Computed values

| Formula | Space group | Method | Remark | Magnetic moment [μB per formula unit] |
|---|---|---|---|---|
| LiCa6Co(SeO3)8 | I-4 | r2SCAN+U | the magnetic order is undecided | 4.0 |